{"formula": "FeNb3Se6", "sg": "P6322, #182", "xc": "r2SCAN meta-GGA", "total spin moment [μB/formula unit]": 0.00}